Computed values

intermetallic Sr3Ca2Mg [Cmmm] by r2SCAN meta-GGA => ε″ (interband, 0.5 eV) 67, ε″ (interband, 0.75 eV) 38, ε″ (interband, 1 eV) 20, ε″ (interband, 1.25 eV) 11, ε″ (interband, 1.5 eV) 6.6, ε″ (interband, 2 eV) 4.2
CaCl2·4H2O [P-1] by r2SCAN+rVV10 => CBM effective mass 0.45 mₑ
thallium calcium protactinium sulfide (Tl3Ca2PaS6) [C2/m] by r2SCAN+rVV10 => CBM effective mass 29.00 mₑ
palladium ruthenium chloride (PdRuCl6) [C2/m] by r2SCAN+SOC => orbital contribution to the Pd magnetic moment with spins oriented along [−0.02 −0.01 1] 0.005 μ_B